First-principles data

At the r2SCAN, against HSE06's band edges level, interstitial P in Sr4Ti3O10 (I4/mmm) shows a depth of the donor charge transition level from the CBM of 0.38 eV, an acceptor energy level EA measured from the top of the valence band of 2.98 eV and a depth of the defect's deepest level from the nearer band edge of 0.38 eV.
According to r2SCAN+rVV10, against HSE06's band edges, hydrogen at an interstitial site in BeHgTe2 (No. 122) has a depth of the donor charge transition level from the CBM of 0.97 eV, an acceptor energy level EA measured from the top of the valence band of 0.94 eV, a depth of the defect's deepest level from the nearer band edge of 0.94 eV and a formation energy of interstitial H⁺ with the Fermi level at the valence band maximum of 1.12 eV.
According to r2SCAN, against HSE06's band edges, interstitial Zn in ZrSiO4 (I41/amd) has a depth of the donor charge transition level from the CBM of 1.33 eV, an acceptor energy level EA measured from the top of the valence band of 5.86 eV and a depth of the defect's deepest level from the nearer band edge of 1.35 eV.
According to r2SCAN, against HSE06's band edges, a cobalt-for-nickel substitution in AlNi2KO6 (No. 162) has a depth of the donor charge transition level from the CBM of 2.38 eV, an acceptor energy level EA measured from the top of the valence band of 2.48 eV and a depth of the defect's deepest level from the nearer band edge of 0.89 eV.
At the r2SCAN, against HSE06's band edges level, a molybdenum-for-tantalum substitution in M'-type TaLuO4 shows a depth of the donor charge transition level from the CBM of 2.58 eV, an acceptor energy level EA measured from the top of the valence band of 4.10 eV and a depth of the defect's deepest level from the nearer band edge of 2.58 eV.
At the r2SCAN, against HSE06's band edges level, a lutetium-for-titanium substitution in Ti2ON2 (No. 1) shows a depth of the donor charge transition level from the CBM of 1.23 eV, an acceptor energy level EA measured from the top of the valence band of 0.87 eV and a depth of the defect's deepest level from the nearer band edge of 0.87 eV.